FeSi [P21/c, No. 14], ε = +1.6% along [100], all other strain components zero | r²SCAN | mean density of states in a window of roughly ±0.2 eV centred on E_F: 0.523 states/eV per atom | spin polarization near E_F: -82.33 % | maximum atom-resolved spin moment: 1.130 Bohr magnetons | strain energy per atom: 3.812 meV atom⁻¹ | axial stress under uniaxial loading (tensile positive): 6.921 GPa
B2 PbTe | r2SCAN+rVV10 | reflectance at 450 nm: 62 % | reflectance at 550 nm: 62 % | reflectance at 633 nm: 59 % | reflectance at 650 nm: 57 %
Tl3AgU2S6 [C2/m] | r2SCAN+rVV10 | volume: 26 Å^3/atom
Ba2TeS [R-3m, No. 166], 300 K | r2SCAN+rVV10 | lattice thermal conductivity along the a axis within a single 100 nm grain: 2.4 W/(m·K) | lattice contribution to the thermal conductivity along b within one grain of size 100 nm: 2.4 W/(m·K) | c-axis lattice thermal conductivity of a single 100 nm grain: 2.7 W/(m·K)
CaMgGe (001) [Pnma, No. 62], terminated by Ca over Ge | r²SCAN | outward displacement of the outermost Ca atoms relative to the slab centre: -0.04 Å
Ba2Pd6GaBi [C2/m, No. 12] | r²SCAN | interband ε_2 at 3 eV: 8.7 | interband ε_2 at 5 eV: 4.5
K3AgO2 [Ibam, No. 72] | PBEsol | frequency of the lowest Γ-point optical mode (negative values denote imaginary frequencies): 55.08 cm-1
Cr3IrN [Pm-3m, No. 221] | r²SCAN | Cr-projected mean phonon frequency: 223 cm-1 | Ir-projected mean phonon frequency: 108 cm-1 | N-projected mean phonon frequency: 596 cm-1
Cu3PSe3S [Cm, No. 8] | GW (G0W0 from r2SCAN) | spectral weight of the quasiparticle peak at the VBM: 0.69 | spectral weight of the quasiparticle peak at the CBM: 0.73
BaInAs [P3m1] | r2SCAN+SOC | spin splitting ΔE_VB: 66 meV | magnitude of the conduction-band spin splitting: 0.00 meV | spin-splitting coefficient α for conduction electrons: 0.23 eV Å
CaNi5Al7 [Imm2, No. 44], Ca_Al⁰ (next to 6 Al and 4 Ni), 26-atom supercell, referenced to the pure elements | MACE-MPA-0 (machine-learned potential) | formation enthalpy: 3.0 eV
CaPdF4 [I-4m2, No. 119] | r2SCAN shifted to the HSE06 gap | n_∞: 1.62 | optical permittivity ε_opt: 2.63 | 589 nm refractive index: 1.64 | optical birefringence (λ → ∞): 0.131 | birefringence Δn at 589 nm: 0.139 | reciprocal dispersive power: 37
Hf4C3N [Pm-3m] | r²SCAN | plasma frequency: 5.0 eV | ⟨v_F²⟩^(1/2): 0.86 ×10⁶ m/s | N(E_F) for both spins: 0.16 per eV per atom | electron-phonon coupling parameter λ_ep: 0.34 | λ_tr: 0.40 | phonon energy ħω where cumulative λ_tr(ω) reaches λ_tr/2: 56 meV
YMnAl [Imma, No. 74] | r²SCAN | zz component of the Al electric-field-gradient tensor in its principal axis system: 1.31 ×10²¹ V/m² | η of the EFG at Al: 0.22 | magnitude of the Al quadrupole coupling constant: 4.64 MHz | highest-frequency Al NQR line: 1.38 MHz
Ca2Au3Sb [Fmmm, No. 69] | r²SCAN | gold 5d occupation number per atom: 9.8 | occupied Au 5d band center relative to the Fermi level: -4.58 eV | antimony 5s occupation number per atom: 1.8 | occupied Sb 5s band center relative to the Fermi level: -9.57 eV | antimony 5p occupation number per atom: 4.4 | occupied Sb 5p band center relative to the Fermi level: -2.88 eV
AgTaSe3 [Cmcm] | r²SCAN | distance between the nearest silver and selenium atoms: 2.54 Å | distance between the nearest tantalum and selenium atoms: 2.67 Å
alpha-quartz SiO2 [P3221, No. 154], Mg_Si–Na_i center | HSE06 | acceptor level (0/1−) above E_v: 2.21 eV | acceptor level (0/1−) below E_c: 5.58 eV
Sr3Ag4Ge4 [Immm] | r²SCAN | B_0: 58 GPa
CaPt2In [P63/mmc, No. 194] | r²SCAN | Ca 3d projected DOS at the Fermi level (states/eV per Ca atom): 0.24 | Pt 5d projected DOS at the Fermi level (states/eV per Pt atom): 0.20 | In 5s projected DOS at the Fermi level (states/eV per In atom): 0.097 | In 5p projected DOS at the Fermi level (states/eV per In atom): 0.47
SeS (001) [Fddd, No. 70], terminated by Se over 2 S, from the bulk band edges | HSE06 | surface ionization potential: 5.5 eV
Rb2CoVS4 [Fddd] | r2SCAN+rVV10 | ΔE_f: -1.2 eV/atom
BiOCl/MoSSe vdW heterojunction | r2SCAN+rVV10 with HSE06 band edges | conduction band discontinuity ΔE_c (positive if higher in BiOCl): -1.08 eV
GeSSe [P-3m1, No. 164], cell parameters taken from HfSSe | OFR2 | calculated direct gap E_g,dir: 0.552 eV
1L MoSSe (Se side down)/Ti(10-11) interface | r2SCAN+rVV10 (remark: the sheet didn't stay whole) | work of adhesion W_adh for rigid separation: 2.569 J/m2 | interface distance d: 1.923 Å | contact work function: 4.049 eV | vacuum level (VL) shift due to the added sheet: 1.157 eV